{"formula": "tetragonal Sc2RuNi", "sg": "P4/mmm", "xc": "HSE06", "lowest optical-branch frequency at the BZ center (negative for an imaginary mode) [cm-1]": 145.2}
{"formula": "tetragonal La5AgZn4", "sg": "P4/mmm", "xc": "r2SCAN", "remark": "metallic, and in good metals electrons carry most of the heat", "Pugh's ratio B/G": 2.04, "longitudinal speed of sound [km s⁻¹]": 3.55, "transverse elastic wave velocity vt [km s⁻¹]": 1.93, "average sound velocity [km s⁻¹]": 2.15, "θD [K]": 215, "theoretical minimum κL [W/(m K)]": 0.46}